First-principles data

molybdenum(IV) oxide (I4/m) by a learned potential, on slabs that it relaxed and DFT didn't → mean surface energy of the equilibrium shape, from slabs that a learned potential relaxed and DFT didn't 1.24 J/m², share of the equilibrium shape on its main form of face, from slabs that a learned potential relaxed and DFT didn't 19 %, flatness of the equilibrium shape, from slabs that a learned potential relaxed and DFT didn't 1, elongation of the equilibrium shape, from slabs that a learned potential relaxed and DFT didn't 1.32, sphericity of the equilibrium shape, from slabs that a learned potential relaxed and DFT didn't 0.95